Simulation summary

compound; space group; theory; result
Zn4SSe2Te; Aem2; Stillinger-Weber (force field); "unit cell volume 753.2 Å³; number of formula units Z 4; volume per atom 23.54 Å³"
lithium hexafluorotantalate; Fm-3m; PET-MAD-S 1.6 (machine-learned potential); "unit cell volume (32 atoms) 476.7 Å³; volume per atom 14.90 Å³"
Cs4SrSn3Se9; R3; r²SCAN+rVV10; "unit cell volume (hexagonal axes) 1780 Å³; number of atoms in the cell 51; volume per atom 34.91 Å³"
HfTlH2Cl8; C2/m; r²SCAN+rVV10; "unit cell volume 593.3 Å³; number of atoms in the cell 24"